{"formula": "rock-salt lanthanum monosulphide", "sg": "Fm3̄m, No. 225", "xc": "r²SCAN+rVV10", "σ_abs/V for a small spherical nanoparticle in water at λ = 400–700 nm [μm²/μm³]": 48, "σ_abs/V for a small spherical nanoparticle in water at λ = 700–1350 nm [μm²/μm³]": 9.7}
{"formula": "NbTi₂P₂", "sg": "P4/mbm, No. 127", "xc": "r2SCAN meta-GGA", "σ_abs/V for a small spherical nanoparticle in water at λ = 400–700 nm [μm²/μm³]": 16, "σ_abs/V for a small spherical nanoparticle in water at λ = 700–1350 nm [μm²/μm³]": 4.9}
{"formula": "Au₉Cu₂Ba", "sg": "I4₁/amd, No. 141", "xc": "r2SCAN meta-GGA", "σ_abs/V for a small spherical nanoparticle in water at λ = 400–700 nm [μm²/μm³]": 28, "σ_abs/V for a small spherical nanoparticle in water at λ = 700–1350 nm [μm²/μm³]": 3.1}
{"formula": "Rh₃MgSi₇", "sg": "R3̄c, No. 167", "xc": "r2SCAN meta-GGA", "σ_abs/V for a small spherical nanoparticle in water at λ = 400–700 nm [μm²/μm³]": 9.1, "σ_abs/V for a small spherical nanoparticle in water at λ = 700–1350 nm [μm²/μm³]": 3.5}
{"formula": "CuLaSi", "sg": "P6₃/mmc, No. 194", "xc": "r2SCAN meta-GGA", "σ_abs/V for a small spherical nanoparticle in water at λ = 400–700 nm [μm²/μm³]": 16, "σ_abs/V for a small spherical nanoparticle in water at λ = 700–1350 nm [μm²/μm³]": 6.7}
{"formula": "Au₂SbTe", "sg": "R3m, No. 160", "xc": "r2SCAN meta-GGA", "σ_abs/V for a small spherical nanoparticle in water at λ = 400–700 nm [μm²/μm³]": 10, "σ_abs/V for a small spherical nanoparticle in water at λ = 700–1350 nm [μm²/μm³]": 2.5}
{"formula": "YScRu", "sg": "P-62m", "xc": "r2SCAN meta-GGA", "σ_abs/V for a small spherical nanoparticle in water at λ = 400–700 nm [μm²/μm³]": 11, "σ_abs/V for a small spherical nanoparticle in water at λ = 700–1350 nm [μm²/μm³]": 4.3}
{"formula": "Zn₄HfSc", "sg": "Pmmm, No. 47", "xc": "r2SCAN meta-GGA", "σ_abs/V for a small spherical nanoparticle in water at λ = 400–700 nm [μm²/μm³]": 21, "σ_abs/V for a small spherical nanoparticle in water at λ = 700–1350 nm [μm²/μm³]": 6.4}
{"formula": "RhMn₄Ta₅", "sg": "P4/mmm, No. 123", "xc": "r2SCAN meta-GGA", "σ_abs/V for a small spherical nanoparticle in water at λ = 400–700 nm [μm²/μm³]": 7.9, "σ_abs/V for a small spherical nanoparticle in water at λ = 700–1350 nm [μm²/μm³]": 3.7}
{"formula": "IrRh₂Hf", "sg": "P4/mmm, No. 123", "xc": "r2SCAN meta-GGA", "σ_abs/V for a small spherical nanoparticle in water at λ = 400–700 nm [μm²/μm³]": 12, "σ_abs/V for a small spherical nanoparticle in water at λ = 700–1350 nm [μm²/μm³]": 3.7}
{"formula": "Ta5Nb2", "sg": "I4/mmm", "xc": "r2SCAN meta-GGA", "σ_abs/V for a small spherical nanoparticle in water at λ = 400–700 nm [μm²/μm³]": 17, "σ_abs/V for a small spherical nanoparticle in water at λ = 700–1350 nm [μm²/μm³]": 3.8}
{"formula": "rubidium graphite (RbC₈)", "sg": "Fddd, No. 70", "xc": "r2SCAN meta-GGA", "σ_abs/V for a small spherical nanoparticle in water at λ = 400–700 nm [μm²/μm³]": 29, "σ_abs/V for a small spherical nanoparticle in water at λ = 700–1350 nm [μm²/μm³]": 12}